Q: What does PBE give for silver indium niobium oxide (Ag₂InNbO₅) in P4mm?
A: The unit cell volume (9 atoms) is 134.9 Å³.

Q: What does r2SCAN+rVV10 give for CaCd2Ge2 in I4/mmm?
A: The unit cell volume (10 atoms) is 225.3 Å³ and the volume per atom is 22.53 Å³.

Task: estimate the HSE06 result for Ag₈Al₇BO₁₆ in P3̄m1.
Answer: unit cell volume (Z = 1) 343.0 Å³

Task: estimate the OFR2 result for molybdenum antimonide (Mo₃Sb₇) in Im3̄m.
Answer: unit cell volume 875.2 Å³, number of formula units Z 4 and volume per atom 21.88 Å³

Q: What does r2SCAN give for Sr₄Al₂Sb₂Se₃ in R3̄m?
A: The unit cell volume (hexagonal axes, 33 atoms) is 1007 Å³ and the volume per atom is 30.51 Å³.

Q: What does r2SCAN+rVV10 give for BiSb₂S₅ in C2?
A: The unit cell volume (Z = 16) is 3215 Å³ and the volume per atom is 25.12 Å³.

Task: estimate the r2SCAN+rVV10 result for lead gallium chloride (PbGa₂Cl₆) in C2/c.
Answer: unit cell volume 1041 Å³ and number of atoms in the cell 36

Q: What does GFN1-xTB (tight binding) give for ordered Ga₀.₄Al₀.₆As in I4̄m2?
A: The unit cell volume is 451.9 Å³ and the number of atoms in the cell is 20.

Q: What does PBEsol give for lanthanum yttrium bismuth telluride (LaYBiTe) in Cm?
A: The unit cell volume is 252.3 Å³ and the number of formula units Z is 2.

Task: estimate the r2SCAN result for the Sc-Ir-Cu compound Sc₄Ir₂Cu in R3̄m.
Answer: unit cell volume (hexagonal axes, Z = 3) 391.4 Å³

Q: What does PBEsol give for lanthanum nickel silicide (LaNiSi) in I4₁md?
A: The unit cell volume is 236.7 Å³ and the number of formula units Z is 4.

Q: What does LDA give for the Mg-Pt-Cu compound MgPt₆Cu in Fm3̄m?
A: The unit cell volume is 459.0 Å³ and the number of formula units Z is 4.

Q: What does PET-OMAD-S (machine-learned potential) give for Ge6SSe3Te2 in P3m1?
A: The unit cell volume (12 atoms) is 274.2 Å³ and the volume per atom is 22.85 Å³.

Task: estimate the MACE-MPA-0+D3(BJ) (machine-learned potential) result for HgI2 in Cmc21.
Answer: unit cell volume (12 atoms) 465.8 Å³

Q: What does SevenNet-0 (machine-learned potential) give for Zr2SiGeO8 in Pmmm?
A: The unit cell volume is 135.2 Å³ and the number of formula units Z is 1.

Task: estimate the PBE result for praseodymium titanium oxide (PrTiO₃) in R3̄c.
Answer: unit cell volume (hexagonal axes, 30 atoms) 366.2 Å³

Q: What does SCAN give for zirconium silicide (ZrSi₂) in Cmcm?
A: The unit cell volume is 200.3 Å³ and the number of atoms in the cell is 12.

Q: What does CHGNet 0.3.0 (machine-learned potential) give for titanium molybdenum niobium oxide (TiMo₂NbO₈) in Immm (remark: doubtful: it relaxed to a cell whose proportions differ from the given one's by over 8%)?
A: The unit cell volume (Z = 2) is 287.2 Å³.

Q: What does r2SCAN+rVV10 give for C₇H₂NBr₂Cl in P2₁/m?
A: The unit cell volume is 401.2 Å³ and the number of formula units Z is 2.

Task: estimate the AM05 result for the Nb-Ru-Co compound NbRu₃Co₂ in P6̄m2.
Answer: unit cell volume (Z = 1) 78.00 Å³

Task: estimate the WC result for CuAl8 in I4/mmm.
Answer: unit cell volume (18 atoms) 280.8 Å³

Q: What does LDA give for scandium tantalum phosphide (ScTaP₂) in P4/mmm?
A: The unit cell volume is 64.60 Å³ and the number of atoms in the cell is 4.

Task: estimate the HSE06 result for Ba₂CuNSe in P4/mmm.
Answer: unit cell volume 121.6 Å³, number of atoms in the cell 5 and volume per atom 24.33 Å³

Q: What does r2SCAN give for GdSiPN₄ in I4̄?
A: The unit cell volume is 171.2 Å³ and the number of atoms in the cell is 14.